Computed values

DFT-r2SCAN predicts that AgCu7 (Fm-3m) has an atomic volume of 12.2 Å3/atom.
r²SCAN+rVV10 with HSE06 band edges gives a substitutional Mg impurity at the Ga site in Ga4CdSb4Se (R3m) (site at 0 0 0.4, multiplicity 3, Wyckoff letter a) a (−1/0) charge transition level above the VBM of 0.03 eV and a (−1/0) charge transition level below the CBM of 0.77 eV.
r²SCAN+U gives TiMn3O6 (P1) a C44 of 65.3 GPa, a C55 of 66.3 GPa, a C66 of 72.5 GPa, a C14 of -4.9 GPa, a C15 of 1.8 GPa and a C16 of -29.2 GPa.
r²SCAN+rVV10 predicts that a-Sb–Te (60 at.% Sb and 40 at.% Te) (remark: a learned potential made the glass) has a density d of 6.00 g cm⁻³.